We ran r2SCAN+rVV10 on PaOF3 in Cmcm and found that its average volume per atom is 14.9 Å^3/atom.